Computed values

Q: What does DFT-PBE give for ScNiAl [Cmcm]?
A: The magnetic moment per formula unit is 0.00 μB.

Task: estimate the DFT (r2SCAN) result for NaMo2O4 [P-1].
Answer: magnetic moment per formula unit 0.00 μB

Task: estimate the r2SCANh result for NbFeOsAl [F-43m].
Answer: magnetic moment per formula unit 0.00 μB

Task: estimate the r2SCAN+rVV10 result for K2PdI3Cl [Amm2].
Answer: magnetic moment per formula unit 0.00 μB

Task: estimate the revPBE result for CsTiICl2 [P4/mmm] (remark: another spin order may be lower).
Answer: magnetic moment per formula unit 2.0 μB

Q: What does DFT (r2SCAN) give for La2NbO5 [Pnma]?
A: The magnetic moment per formula unit is 1.00 μB.

Q: What does r2SCAN+rVV10 give for CsMgBr3 [P63/mmc]?
A: The magnetic moment per formula unit is 0.00 μB.

Task: estimate the DFT (r2SCAN) result for NpGe3 [Pm-3m].
Answer: magnetic moment per formula unit 0.00 μB